When rhombohedral Mg5HgSSe5 [R3] is calculated with GGA-PBEsol, the harmonic average of the effective mass of holes over crystal directions is 0.469 m_0.
When rhombohedral NaLi2SbBr6 [R-3] is calculated with GGA-PBEsol, the harmonic average of the effective mass of holes over crystal directions is 2.381 m_0, the G_Hill is 8.01 GPa, the aggregate Young's modulus Y (VRH) is 20.15 GPa, the elastic tensor component C11 is 34.42 GPa and the elastic tensor component C12 is 11.07 GPa.
We ran LDA on LuHBr2 [P63/mmc] and found that its harmonic average of the effective mass of holes over crystal directions is 1.139 m_0.
We ran r²SCAN on orthorhombic Ag4Si2TeSSe4 [Pmc2_1] ((2,2) superlattice) (remark: doubtful) and found that its harmonic average of the effective mass of holes over crystal directions is 0.563 m_0.
We ran PBEsol+U on monoclinic PbGe3O8 [P2/m] and found that its harmonic average of the effective mass of holes over crystal directions is 3.298 m_0.
When orthorhombic CFN [Pmmn] is calculated with LDA, the harmonic average of the effective mass of holes over crystal directions is 2.829 m_0.
When orthorhombic B6NP5 [Pmm2] is calculated with LDA, the harmonic average of the effective mass of holes over crystal directions is 0.293 m_0.
When tetragonal yttrium selenide fluoride (YSeF) [P4/nmm] is calculated with AM05 (remark: doubtful), the harmonic average of the effective mass of holes over crystal directions is 0.523 m_0.
When KLi2LaCl6 [R3] is calculated with HSE (remark: doubtful), the harmonic average of the effective mass of holes over crystal directions is 3.655 m_0.
We ran r²SCAN on tetragonal K2SrSnS4 [I-42m] and found that its harmonic average of the effective mass of holes over crystal directions is 1.546 m_0.
When tetragonal Sr4ZnCdGe4O2S12 [P-4] is calculated with r2SCAN+rVV10 (remark: doubtful), the harmonic average of the effective mass of holes over crystal directions is 2.563 m_0.
When Rb2SrSnS4 [I-42m] is calculated with TASK (remark: doubtful), the harmonic average of the effective mass of holes over crystal directions is 2.407 m_0.
We ran r²SCAN on Li2ZnScInSe4S [Cm] and found that its harmonic average of the effective mass of holes over crystal directions is 0.759 m_0, its Γ-point frequency of the computational cell's topmost phonon branch is 384.8 cm⁻¹ and its excess enthalpy over a mechanical mixture of Cm Li2ZnIn2Se4S and Cm Li2ZnSc2Se4S is -7.675 meV/atom.
We ran GGA-PBEsol on rhombohedral In3Se2SF3 [R32] and found that its harmonic average of the effective mass of holes over crystal directions is 0.995 m_0.
When monoclinic Bi2Te3O10 [C2/c] (-0.75% isotropic strain within the (001) plane) is calculated with r²SCAN, the harmonic average of the effective mass of holes over crystal directions is 1.679 m_0, the strain-induced change in total energy is 0.572 meV/atom and the avg. in-plane stress (+ = tension) is -0.473 GPa.
We ran r2SCAN-L on tetragonal K2SeI4 [I4/mmm] and found that its harmonic average of the effective mass of holes over crystal directions is 3.179 m_0.
When monoclinic Cs4MgCdSi2 [C2/m] is calculated with r²SCAN, the harmonic average of the effective mass of holes over crystal directions is 0.762 m_0, the G_Hill is 5.46 GPa, the aggregate Young's modulus Y (VRH) is 14.46 GPa, the isotropic Poisson ratio (VRH) is 0.325 and the longitudinal wave speed c_L in a polycrystal is 2.411 km s⁻¹.
When orthorhombic ZnSnPAs [I2_12_12_1] is calculated with GGA-PBEsol, the harmonic average of the effective mass of holes over crystal directions is 0.071 m_0, the G_Hill is 36.36 GPa, the aggregate Young's modulus Y (VRH) is 92.33 GPa, the Γ-point frequency of the computational cell's topmost phonon branch is 322.4 cm⁻¹, the isotropic Poisson ratio (VRH) is 0.270 and the longitudinal wave speed c_L in a polycrystal is 4.754 km s⁻¹.
We ran r²SCAN on trigonal RbCrS2O8 [P-3] (under +3.6% shear between [0001] and [1-100]) (remark: doubtful) and found that its harmonic average of the effective mass of holes over crystal directions is 6.517 m_0.
We ran r²SCAN on RbTe [Pbam] (+2.4% uniaxial strain along [100]) and found that its harmonic average of the effective mass of holes over crystal directions is 0.661 m_0, its strain-induced change in total energy is 1.162 meV/atom and its axial stress under uniaxial loading (tensile positive) is 0.378 GPa.
When triclinic C9H5N [P-1] (+1.5% isotropic strain within the (001) plane) is calculated with vdW-DF-cx (remark: doubtful), the harmonic average of the effective mass of holes over crystal directions is 2.893 m_0.
When monoclinic LaY3Ge2Mo2O16 [C2] (+3% isotropic strain within the (010) plane) is calculated with TASK (remark: doubtful), the harmonic average of the effective mass of holes over crystal directions is 5.387 m_0.
When K2MnH6 [Fm-3m] is calculated with r²SCAN (remark: doubtful), the harmonic average of the effective mass of holes over crystal directions is 3.063 m_0.
We ran r²SCAN on Ag2HSeI [P21/m] and found that its harmonic average of the effective mass of holes over crystal directions is 0.489 m_0.
We ran rSCAN on orthorhombic YMoN3 [Ama2] and found that its harmonic average of the effective mass of holes over crystal directions is 0.821 m_0.
We ran r²SCAN on trigonal MgHg2Zn3Te6 [P3m1] (-1.2% isotropic strain within the (10-10) plane) and found that its harmonic average of the effective mass of holes over crystal directions is 0.230 m_0, its strain-induced change in total energy is 2.218 meV/atom and its avg. in-plane stress (+ = tension) is -0.923 GPa.
When monoclinic Li2CdGeS3Se [Cm] is calculated with r²SCAN (remark: doubtful: two programs disagree under PBEsol), the harmonic average of the effective mass of holes over crystal directions is 1.477 m_0.
When trigonal TlGaAlP3 [P3m1] is calculated with r²SCAN, the harmonic average of the effective mass of holes over crystal directions is 0.203 m_0.
When tetragonal HgCoC4N4Se4 [I-4] (-1.6% isotropic strain within the (001) plane) is calculated with HSE, the harmonic average of the effective mass of holes over crystal directions is 2.863 m_0, the largest local magnetic moment (spin contribution) is 2.600 μB, the strain-induced change in total energy is 0.663 meV/atom and the avg. in-plane stress (+ = tension) is -0.274 GPa.
We ran r2SCAN+D4 on C6H4N2O [P21/c] (at 2 GPa) (remark: doubtful) and found that its harmonic average of the effective mass of holes over crystal directions is 3.457 m_0.
We ran GGA-PBEsol on triclinic BeAlGaTe4 [P1] ((2,2) superlattice) and found that its harmonic average of the effective mass of holes over crystal directions is 0.250 m_0.
When cubic Sr2ZrHfO6 [Fm-3m] (in the unit cell of Sr2ZrTiO6) is calculated with HSE (remark: doubtful), the harmonic average of the effective mass of holes over crystal directions is 1.170 m_0.